## diiridium phosphide (space group No. 225)
DFT-PBE results
cell volume: 174.6 Å³
number of atoms in the cell: 12

## Hg8Zn7VO16 (mercury zinc vanadium oxide) (space group No. 12)
r2SCANh results
unit cell volume (64 atoms): 849.9 Å³

## Y2NiO4 (yttrium nickel oxide) (space group No. 64)
PBE+U results
unit cell volume (Z = 4): 347.8 Å³
volume per atom: 12.42 Å³

## C14H11CdClN4S (space group No. 2)
r2SCAN+rVV10 results
unit cell volume: 716.2 Å³
number of atoms in the cell: 64

## GaAl2P2As (space group No. 8)
DFT (r2SCAN) results
cell volume V: 509.2 Å³
number of atoms in the cell: 24
volume per atom: 21.22 Å³

## SbGa2PAs2 (space group No. 44)
DFT-PBE results
conventional cell volume: 316.5 Å³
number of formula units Z: 2

## K2Hg2BiSb (potassium mercury bismuth antimonide) (space group No. 187)
DFT-PBEsol results
volume of the conventional unit cell: 210.9 Å³
number of formula units Z: 1
volume per atom: 35.16 Å³

## Ag-Zn-In-Ga compound Ag4Zn2InGa (space group No. 65)
BEEF-vdW results
volume of the unit cell: 296.8 Å³
number of atoms in the cell: 16
volume per atom: 18.55 Å³